Computed values

L-Mg2NF, at 300 K
functional: r2SCAN
frequency at which the normalised accumulated lattice thermal conductivity for 100 nm crystallites reaches 50%: 166 cm-1
frequency at which the normalised accumulated lattice thermal conductivity for 100 nm crystallites reaches 90%: 357 cm-1